Simulation summary

According to r2SCAN+rVV10, Br₃IMgRb₂ (Immm, #71) has an electron mass (along b) of 0.31 m_e, an electron mass (along a) of 0.36 m_e and an electron mass (along c) of 0.60 m_e. According to r²SCAN, the lanthanum protactinium nitride La₂PaN₄ (Pbam, #55) has a magnetic moment of 0.00 μB/atom. According to r²SCAN, TiRhCu (Pnma) has an interband ε2 (3 eV) of 21 and an interband ε2 (5 eV) of 9.6. At the HSE06 level, the Si_Al defect in silver zinc aluminum telluride AgZn₂AlTe₄ (I4̄2m, #121) (remark: further charges may be stable) shows a transition level above valence band (+1/-1) of 1.61 eV and a transition level below conduction band (+1/-1) of 0.47 eV. At the r²SCAN level, the copper manganese chloride CuMnCl₄ (P2/m, #10) shows a mean spins with what they induce (Mn) of 3.99 μB. At the HSE06 level, Br₂Cl₅Cu₂Rb₃ (I4/mmm, #139) shows a sizes of the largest moments within atomic spheres (Cu) of 0.67 μB. According to r2SCAN+D3(BJ), a 2D form of ordered In₀.₇₅Ga₀.₂₅Se (Pm, #6) (thickness 1 layer) has a cleavage energy of 0.26 J/m2. At the r2SCAN+rVV10 level, hexagonal C(0001)/trigonal PtS₂(0001) shows a shortest distance across of 3.38 Å and an interface dipole of -1.07 eV. At the r²SCAN level, 4H-zinc monosulfide (temp. 300 K) shows a frequency below which heat is carried (50%) of 51 cm-1 and a frequency below which heat is carried (90%) of 101 cm-1. At the OFR2 level, AlCuSe₄Si (I4̄, #82) shows a volume of 22.7 Å³/atom. According to r²SCAN, the hafnium zirconium manganese telluride Hf₃Zr₃MnTe₂ (P6̄2m, #189) has an electrons per atom (filled shells, Te 5s) of 1.6, a band centre from the Fermi level (filled shells, Te 5s) of -13.31 eV, an electrons per atom (filled shells, Te 5p) of 4.2 and a band centre from the Fermi level (filled shells, Te 5p) of -5.24 eV. At the r2SCAN with HSE06 band edges level, the Va_Sr defect in ordered Sr₀.₈Ca₀.₂O (I4/m, #87) shows a transition level above valence band (-1/-2) of 1.29 eV and a transition level below conduction band (-1/-2) of 3.59 eV.